NiRb3O2 [P41212]; GAM; largest single-site spin moment (m_max): 0.797 μ_B
PuIn [P4/mmm], (110) surface, 11.0 Å film; PBEsol+SOC (remark: doubtful: the cells may be in different spin or electronic states, so their differences needn't come from the stated change); largest single-site spin moment (m_max): 5.091 μ_B; maximum absolute local orbital moment: 2.579 μ_B
TaFeSr2O6, (010) slab, about 11 Å thick, with sulfur in place of the outermost oxygen; HISS (remark: doubtful: the result may owe much to the strain of another method's geometry); largest single-site spin moment (m_max): 4.231 μ_B
cerium oxytelluride [P-3m1]; DFT-HSE06; largest single-site spin moment (m_max): 0.943 μ_B